Formula  Symmetry  System  Method  Remark  Result
Fe2RuIr9  P4/mmm  -  r²SCAN  -  principal component of the electric field gradient at the iron site -0.54 ×10²¹ V/m²; ηQ(Fe) 0.60; principal component of the electric field gradient at the ruthenium site -0.84 ×10²¹ V/m²; ηQ(Ru) 0.47; absolute value of eQV_zz/h at the ruthenium nucleus 9.33 MHz; highest NQR transition frequency for Ru 2.69 MHz
rhombohedral magnesium nitride  R-3c, #167  at 300 K  r²SCAN  -  third-order force as a percentage of the second-order force for classical thermal displacements 15; four-phonon scattering as a percentage of all scattering of heat-carrying phonons 3; coherences' conductivity κC as a percentage of total lattice thermal conductivity 2
BeSnSb2  I-42d  -  GGA-PBEsol  -  mean atomic volume 27.7 Å3/atom
(0 1 1)-oriented triclinic AgCoPO4 surface  P-1, #2  outermost layer 2 O, subsurface AgCoP  r²SCAN+U  -  E_CBM − ESS (lowest unoccupied surface state) 0.36 eV; isotropic part of the surface stress tensor (positive for tension) 1.7 N/m
Ba3Sr3Sb2As4  P-62m  -  r²SCAN+rVV10 shifted to the HSE06 gap  -  calculated optical absorption onset relative to Eg 0.99 eV; threshold energy for direct absorption of 10 per micrometer 2.07 eV; ideal solar cell efficiency η (thickness L = 0.5 μm, direct absorption) 10.4 %
orthorhombic In2AlN3  Cmc2_1, #36  -  an optimally tuned hybrid (PBE-based)  -  tuned fraction of short-range exact exchange 19.2 %; mean-square spread of the Wannier orbital chosen for optimal tuning 1.97 Å²
(1 1 0)-oriented B2 AuZn surface  -  outermost layer AuZn, subsurface AuZn  r²SCAN  -  isotropic part of the surface stress tensor (positive for tension) 3.1 N/m
rhombohedral Pd3PtGa4  R3, #146  -  r²SCAN  -  formation energy -0.67 eV per atom
orthorhombic NbV2Rh  Ama2, #40  -  r²SCAN  -  modulus of rigidity 102 GPa; Young's modulus 266 GPa; Poisson ratio 0.30; theoretical density 8.43 g/cm³; B 223 GPa; elastic anisotropy (universal index) 0.39
orthorhombic Mg2CdS3  Fdd2, #43  Sm substitutional on Cd, in the growth that favours it most  r²SCAN with HSE06 band edges  further charges may be stable  E_form (EF at midgap) 0.64 eV
NiAs-type BaO  P63/mmc  +2% biaxial strain in the (10-10) plane, other dimensions held  r²SCAN  -  lowest zone-center optical phonon frequency (negative if imaginary) 71.55 cm-1
orthorhombic CaGaSb  Cmcm, #63  -  r²SCAN+rVV10  -  principal component of the electric field gradient at the calcium site 0.83 ×10²¹ V/m²; ηQ(Ca) 0.47; absolute value of eQV_zz/h at the calcium nucleus 0.815 MHz; highest NQR transition frequency for Ca 0.171 MHz; principal component of the electric field gradient at the gallium site 6.81 ×10²¹ V/m²; ηQ(Ga) 0.85
orthorhombic Rb2V2BrCl5  Amm2, #38  -  HSE03  not the ground state; doubtful: it relaxed to a cell whose proportions differ from the given one's by over 8%  net spin moment 0.60 μ_B/atom
(0 0 1)-oriented tetragonal Na4SnSe4 surface  P-42_1c, #114  3.6 Å film  GGA-PBEsol  -  surface ionisation energy 5.54 eV
Pd(111) deposited on Ti-terminated PbTiO3(100)  -  -  r²SCAN+rVV10 with HSE06 band edges  -  n-type barrier height 1.32 eV
orthorhombic BiSbTe  Pnma, #62  -  B3PW91  -  calculated direct band gap 0.822 eV